CuSc$_6$S$_4$ (space group Cmcm, no. 63) was studied in r²SCAN, where its DOS(E$_F$) equals 0.52 per eV per atom.
Within PBEsol, the Ca$_2$PdH$_4$(100) surface (space group I4/mmm, no. 139) (thickness t = 3.5 Å) is found to have an E$_{vac}$ − E$_{CBM}$ of 3.22 eV.
A tin substitutional on indium in In$_3$GaN$_4$ (space group Cm, no. 8) (Wyck. 2a, frac. coords. 0.49 0 0.49) was studied in r2SCAN with HSE06 band edges (remark: further charges may be stable; Its formation energy is below zero at every Fermi level, so either the crystal takes up this defect in bulk, or a competing phase that would limit it isn't listed), where its (+1/0) CTL above the VBM equals 1.00 eV and its (+1/0) CTL below the CBM equals 0.01 eV.
Within r²SCAN, MgZn$_4$Se$_5$ (space group I$\bar{4}$m2, no. 119) (biaxial ε$_∥$ = -3%, (001) plane) is found to have a lowest ω$_{opt}$(Γ) (< 0 if imaginary) of 46.31 1/cm, an ε$_∞$ (isotropic average) of 5.905, a long-wavelength refractive index n$_∞$ averaged over polarisation directions of 2.430 and a refractive index difference n$_e$ − n$_o$ of 0.018.